DD-RSH-CAM run on wurtzite AlAs [P63mc], As vacancy (remark: further charges may be stable) finished: transition level above valence band (+3/+1) = 0.39 eV, transition level below conduction band (+3/+1) = 2.15 eV, transition level above valence band (+1/-1) = 1.43 eV, transition level below conduction band (+1/-1) = 1.11 eV, transition level above valence band (-1/-3) = 2.12 eV, transition level below conduction band (-1/-3) = 0.42 eV
r2SCAN+rVV10 run on C₁₄H₁₀Li₂O₆ [P2₁/c, no. 14] finished: field gradient Vzz (Li) = 0.168 ×10²¹ V/m², field gradient's asymmetry (Li) = 0.76, quadrupole coupling size (Li) = 0.162 MHz, highest NQR line (Li) = 0.089 MHz